Computed values

At the r²SCAN level, Ge2LaPd5Sr (space group P4/mmm, No. 123) shows a bulk modulus of 94 GPa.
At the r²SCAN+rVV10 level, the Rh(001)/VB(101) interface shows a spacing of 1.39 Å.
At the r²SCAN+SOC level, BaCoGe2Ni (space group I-4m2, No. 119) shows an orbital moments (spins along [110], Co) of 0.071 μB and an orbital moments (spins along [1 −1 0], Co) of 0.070 μB.
At the r²SCAN level, Ba2WN3 (space group P-1) (at 600 K) shows a lattice thermal conductivity (a) of 1.2 W/(m K), a lattice thermal conductivity (b) of 1.3 W/(m K) and a lattice thermal conductivity (c) of 1.5 W/(m K).